According to r2SCAN+rVV10 with HSE06 band edges, the Zn<sub>2</sub>SnO<sub>4</sub> (001) [spinel (100)]/Si (100) heterointerface has a valence band offset E<sub>v</sub>(Zn<sub>2</sub>SnO<sub>4</sub>) − E<sub>v</sub>(Si) of -2.74 eV and a conduction band offset E<sub>c</sub>(Zn<sub>2</sub>SnO<sub>4</sub>) − E<sub>c</sub>(Si) of -1.04 eV.
According to r2SCAN+rVV10 with HSE06 band edges, the ScAl<sub>3</sub>N<sub>4</sub> (010) [wurtzite (11-20)]/Al<sub>4</sub>C<sub>3</sub> (0001) heterointerface has a valence band offset E<sub>v</sub>(ScAl<sub>3</sub>N<sub>4</sub>) − E<sub>v</sub>(Al<sub>4</sub>C<sub>3</sub>) of -1.32 eV and a conduction band offset E<sub>c</sub>(ScAl<sub>3</sub>N<sub>4</sub>) − E<sub>c</sub>(Al<sub>4</sub>C<sub>3</sub>) of 1.58 eV.